compound & symmetry & functional & real part ε$_{1}$ of the complex permittivity for 633 nm light & imaginary relative permittivity (2nk) at 633 nm \\
\hline
Cu$_{2}$PdLa$_{2}$ & C2/m & r²SCAN & -6.4 & 11 \\